[PBE] ordered SrZr₀.₅Ti₀.₅O₃ (space group I4/m): unit cell volume = 264.4 Å³, number of atoms in the cell = 20
[PBEsol] Mo₂NiRuSi₂ (space group F4̄3m): unit cell volume = 1444 Å³, number of atoms in the cell = 96, volume per atom = 15.04 Å³
[r2SCAN] ordered Ga₀.₅Al₀.₅BO₃ (space group P2/c): unit cell volume = 164.8 Å³, number of atoms in the cell = 20
[r2SCAN] FeIrMn (space group Imm2): unit cell volume = 81.36 Å³, number of atoms in the cell = 6
[PBE] AgCu₅NiPt (space group Pmm2): unit cell volume (8 atoms) = 104.3 Å³
[PET-OMAD-S (machine-learned potential)] IrRuRh3Pt2 (space group Cm): unit cell volume (Z = 2) = 195.2 Å³, volume per atom = 13.94 Å³
[SevenNet-0 (machine-learned potential)] InGaBi2 (space group P4/mmm): unit cell volume = 113.7 Å³, number of formula units Z = 1
[HSE06] Mg3HgO4 (space group Pmn21): unit cell volume = 208.8 Å³, number of atoms in the cell = 16